Calculated properties

When ordered Ba0.5Ca0.5OHCl (P3m1) is calculated with r²SCAN, the m*_DOS (electrons) is 0.44 mₑ, the effective density of states for electrons at T = 300 K is 7.4e+18 cm^-3, the ΔE to next CB is 0.59 eV, the mh* is 10 mₑ, the m*_DOS,h is 13 mₑ and the valence-band effective DOS at 300 K is 1.2e+21 cm^-3.

When cotunnite-type PbBr2 (Pnma) is calculated with r2SCAN+rVV10, the m*_DOS (electrons) is 2.0 mₑ, the effective density of states for electrons at T = 300 K is 7.3e+19 cm^-3, the ΔE to next CB is 0.00 eV, the mh* is 1.9 mₑ, the m*_DOS,h is 7.7 mₑ and the valence-band effective DOS at 300 K is 5.3e+20 cm^-3.

When Mg4Li10O9 (P4_2/nmc) is calculated with r²SCAN, the m*_DOS (electrons) is 0.58 mₑ, the effective density of states for electrons at T = 300 K is 1.1e+19 cm^-3, the ΔE to next CB is 0.83 eV, the mh* is 7.0 mₑ, the m*_DOS,h is 14 mₑ and the valence-band effective DOS at 300 K is 1.3e+21 cm^-3.

When C8H17NO8 (P-1) is calculated with r2SCAN+rVV10, the m*_DOS (electrons) is 11 mₑ, the effective density of states for electrons at T = 300 K is 9.5e+20 cm^-3, the ΔE to next CB is 0.39 eV, the mh* is 5.8 mₑ, the m*_DOS,h is 11 mₑ and the valence-band effective DOS at 300 K is 9.5e+20 cm^-3.

When La3CsF10 (Fm-3m) is calculated with r²SCAN, the m*_DOS (electrons) is 3.9 mₑ, the effective density of states for electrons at T = 300 K is 2e+20 cm^-3, the ΔE to next CB is 0.19 eV, the mh* is 8.0 mₑ, the m*_DOS,h is 13 mₑ and the valence-band effective DOS at 300 K is 1.2e+21 cm^-3.

We ran r2SCAN+rVV10 on GdGePO (R-3m) and found that its m*_DOS (electrons) is 2.3 mₑ, its effective density of states for electrons at T = 300 K is 8.5e+19 cm^-3, its separation between the lowest conduction band and the next one of the same spin is 0.01 eV, its mh* is 0.86 mₑ, its m*_DOS,h is 1.7 mₑ and its valence-band effective DOS at 300 K is 5.8e+19 cm^-3.

We ran r²SCAN on Rb3BiAs2O8 (P-3m1) and found that its m*_DOS (electrons) is 0.61 mₑ, its effective density of states for electrons at T = 300 K is 1.2e+19 cm^-3, its ΔE to next CB is 1.50 eV, its mh* is 1.4 mₑ, its m*_DOS,h is 2.1 mₑ and its valence-band effective DOS at 300 K is 7.7e+19 cm^-3.

We ran r²SCAN on avogadrite (KBF4) (Pnma) and found that its m*_DOS (electrons) is 0.60 mₑ, its effective density of states for electrons at T = 300 K is 1.2e+19 cm^-3, its ΔE to next CB is 1.79 eV, its mh* is 26 mₑ, its m*_DOS,h is 26 mₑ and its valence-band effective DOS at 300 K is 3.3e+21 cm^-3.

When ZrCu2Li2S4 (C2/m) is calculated with r²SCAN, the m*_DOS (electrons) is 0.69 mₑ, the effective density of states for electrons at T = 300 K is 1.4e+19 cm^-3, the ΔE to next CB is 1.57 eV, the mh* is 0.94 mₑ, the m*_DOS,h is 1.8 mₑ and the valence-band effective DOS at 300 K is 5.9e+19 cm^-3.

We ran r2SCAN+rVV10 on VSrCsS4 (P2_1/m) and found that its m*_DOS (electrons) is 2.8 mₑ, its effective density of states for electrons at T = 300 K is 1.2e+20 cm^-3, its ΔE to next CB is 0.14 eV, its mh* is 1.4 mₑ, its m*_DOS,h is 3.3 mₑ and its valence-band effective DOS at 300 K is 1.5e+20 cm^-3.

We ran r²SCAN on TcLi4H5 (I4/m) and found that its m*_DOS (electrons) is 3.1 mₑ, its effective density of states for electrons at T = 300 K is 1.4e+20 cm^-3, its ΔE to next CB is 0.78 eV, its mh* is 1.7 mₑ, its m*_DOS,h is 5.1 mₑ and its valence-band effective DOS at 300 K is 2.9e+20 cm^-3.

We ran r²SCAN on K2Mg2PoO6 (C2/m) and found that its m*_DOS (electrons) is 0.74 mₑ, its effective density of states for electrons at T = 300 K is 1.6e+19 cm^-3, its ΔE to next CB is 3.75 eV, its mh* is 5.0 mₑ, its m*_DOS,h is 4.8 mₑ and its valence-band effective DOS at 300 K is 2.6e+20 cm^-3.

We ran r2SCAN+rVV10 on AcCaPTe (R3m) and found that its m*_DOS (electrons) is 1.1 mₑ, its effective density of states for electrons at T = 300 K is 2.7e+19 cm^-3, its ΔE to next CB is 2.34 eV, its mh* is 0.77 mₑ, its m*_DOS,h is 1.2 mₑ and its valence-band effective DOS at 300 K is 3.2e+19 cm^-3.

When Y3O3S (R-3) is calculated with r²SCAN, the m*_DOS (electrons) is 0.64 mₑ, the effective density of states for electrons at T = 300 K is 1.3e+19 cm^-3, the ΔE to next CB is 0.16 eV, the mh* is 3.7 mₑ, the m*_DOS,h is 12 mₑ and the valence-band effective DOS at 300 K is 9.8e+20 cm^-3.

When Sn3SrS4 (Pm) is calculated with r2SCAN+rVV10, the m*_DOS (electrons) is 0.53 mₑ, the effective density of states for electrons at T = 300 K is 9.8e+18 cm^-3, the ΔE to next CB is 0.27 eV, the mh* is 0.33 mₑ, the m*_DOS,h is 0.69 mₑ and the valence-band effective DOS at 300 K is 1.4e+19 cm^-3.

When C7H5NO5 (P-1) is calculated with r2SCAN+rVV10, the m*_DOS (electrons) is 7.8 mₑ, the effective density of states for electrons at T = 300 K is 5.4e+20 cm^-3, the ΔE to next CB is 0.01 eV, the mh* is 4.3 mₑ, the m*_DOS,h is 4.0 mₑ and the valence-band effective DOS at 300 K is 2e+20 cm^-3.

We ran r2SCAN+rVV10 on Cs2VSe3 (Cmcm) and found that its m*_DOS (electrons) is 1.7 mₑ, its effective density of states for electrons at T = 300 K is 5.5e+19 cm^-3, its separation between the lowest conduction band and the next one of the same spin is 0.05 eV, its separation between the spin-up and spin-down conduction band minima is 0.58 eV, its mh* is 14 mₑ and its m*_DOS,h is 14 mₑ.

We ran r²SCAN on AcGeIrO6 (P-31c) and found that its m*_DOS (electrons) is 29 mₑ, its effective density of states for electrons at T = 300 K is 3.8e+21 cm^-3, its separation between the lowest conduction band and the next one of the same spin is 0.00 eV, its mh* is 2.8 mₑ, its m*_DOS,h is 5.0 mₑ and its valence-band effective DOS at 300 K is 2.8e+20 cm^-3.

We ran r²SCAN on BiSrO3 (C2/c) and found that its m*_DOS (electrons) is 0.66 mₑ, its effective density of states for electrons at T = 300 K is 1.4e+19 cm^-3, its ΔE to next CB is 1.03 eV, its mh* is 1.1 mₑ, its m*_DOS,h is 4.2 mₑ and its valence-band effective DOS at 300 K is 2.1e+20 cm^-3.

We ran r2SCAN+rVV10 on C2H3O3PPb (R-3) and found that its m*_DOS (electrons) is 7.3 mₑ, its effective density of states for electrons at T = 300 K is 5e+20 cm^-3, its ΔE to next CB is 0.18 eV, its mh* is 3.3 mₑ, its m*_DOS,h is 3.0 mₑ and its valence-band effective DOS at 300 K is 1.3e+20 cm^-3.

We ran r2SCAN+rVV10 on K2PuCl6 (P-1) and found that its m*_DOS (electrons) is 10 mₑ, its effective density of states for electrons at T = 300 K is 8e+20 cm^-3, its separation between the lowest conduction band and the next one of the same spin is 0.26 eV, its separation between the spin-up and spin-down conduction band minima is 1.04 eV, its mh* is 7.3 mₑ and its m*_DOS,h is 5.9 mₑ.

We ran r2SCAN+rVV10 on Cu2CsAtCl2 (P2_1/m) and found that its m*_DOS (electrons) is 0.36 mₑ, its effective density of states for electrons at T = 300 K is 5.4e+18 cm^-3, its ΔE to next CB is 1.33 eV, its mh* is 6.5 mₑ, its m*_DOS,h is 5.6 mₑ and its valence-band effective DOS at 300 K is 3.3e+20 cm^-3.

We ran r2SCAN+rVV10 on BiY2K3S6 (C2/m) and found that its m*_DOS (electrons) is 1.5 mₑ, its effective density of states for electrons at T = 300 K is 4.4e+19 cm^-3, its ΔE to next CB is 0.33 eV, its mh* is 1.7 mₑ, its m*_DOS,h is 7.3 mₑ and its valence-band effective DOS at 300 K is 4.9e+20 cm^-3.

We ran r2SCAN+rVV10 on PuCs2Cl6 (P-3m1) and found that its m*_DOS (electrons) is 11 mₑ, its effective density of states for electrons at T = 300 K is 9.7e+20 cm^-3, its separation between the lowest conduction band and the next one of the same spin is 0.13 eV, its separation between the spin-up and spin-down conduction band minima is 1.06 eV, its mh* is 4.3 mₑ and its m*_DOS,h is 4.9 mₑ.